We ran HSE06 on Ti2Se (P63/mmc) (-3.6% biaxial strain in the (0001) plane, other dimensions held) (remark: without LO-TO splitting) and found that its highest-frequency Γ mode without LO–TO splitting is 374 cm^-1.
When MgGaAlO4 (P4122, tetragonal) (temperature: 300) is calculated with Boltzmann equation in r²SCAN, the average lattice thermal conductivity at room temperature from the Boltzmann transport equation with r2SCAN is 39.91 W/(m K), the r2SCAN phonon thermal conductivity κph in the direction of poorest heat conduction at room temperature is 39.3 W/(m K), the max-to-min anisotropy ratio of the phonon thermal conductivity at room temperature from r²SCAN BTE calculations is 1.04, the average relative linewidth ⟨Γ/ω⟩ at room temperature from the r2SCAN phonon Boltzmann equation is 0.64 % and the Wigner coherence term as a fraction of the total lattice thermal conductivity at room temperature (r2SCAN, Boltzmann transport) is 2.33 %.